With PBEsol, we obtain for Ag$_4$S$_2$Se$_3$Te (space group Cm) a unit-cell volume of 465.8 Å³ and a number of atoms in the cell of 20. Calculations on Au$_5$PdZn$_4$ (space group Cmmm) with HSEsol yield a unit-cell volume of 306.1 Å³ and a number of formula units Z of 2. Calculations on KLaO$_6$Zr$_2$ (space group I-42m) with PBE yield a unit-cell volume (Z = 2) of 282.5 Å³ and a volume per atom of 14.13 Å³. With PET-MAD-S 1.6 (machine-learned potential), we obtain for B2 TiRu (space group Pm-3m) a unit-cell volume of 29.03 Å³ and a number of formula units Z of 1. Calculations on ordered Ga$_{1.5}$Al$_{0.5}$O$_3$ (space group P-1) with HSE06 yield a unit-cell volume (20 atoms) of 203.6 Å³ and a volume per atom of 10.18 Å³. Calculations on Cd$_2$SeSn$_2$Te$_3$ (space group R3m) with r2SCAN+rVV10 yield a unit-cell volume (hexagonal axes) of 680.2 Å³, a number of formula units Z of 3 and a volume per atom of 28.34 Å³. Calculations on Zr9C (space group P-3m1) with r²SCAN yield a unit-cell volume of 219.0 Å³, a number of atoms in the cell of 10 and a volume per atom of 21.90 Å³. With LAK, we obtain for MgPd$_2$Zr (space group P4/mmm) a unit-cell volume (Z = 1) of 74.02 Å³. Calculations on GeSn (space group C2/m) with GFN1-xTB (tight binding) yield a unit-cell volume of 158.2 Å³, a number of formula units Z of 4 and a volume per atom of 19.78 Å³. With r2SCAN+SOC, we obtain for AgBaGaSn$_2$ (space group I4mm) a unit-cell volume (10 atoms) of 266.2 Å³. With PBE, we obtain for scheelite-type potassium perruthenate a unit-cell volume of 434.9 Å³ and a number of atoms in the cell of 24. With LDA, we obtain for C$_{12}$H$_{16}$Cl$_2$CuN$_4$O$_8$ (space group P-1) (remark: doubtful) a unit-cell volume (43 atoms) of 374.2 Å³. Calculations on MoRu (space group Amm2) with PBEsol yield a unit-cell volume of 287.8 Å³ and a number of atoms in the cell of 20. With PET-OMat-S (machine-learned potential), we obtain for BaGa$_2$O$_6$Sn (space group R32) a unit-cell volume (hexagonal axes) of 373.6 Å³ and a number of atoms in the cell of 30. Calculations on Ba2FeLi (space group R3m) with PET-OMat-S (machine-learned potential) (remark: not the ground state) yield a unit-cell volume (hexagonal axes, 12 atoms) of 467.7 Å³. With r²SCAN, we obtain for Co$_9$Hf$_2$Ta (space group R-3m) a unit-cell volume (hexagonal axes) of 440.6 Å³ and a number of atoms in the cell of 36.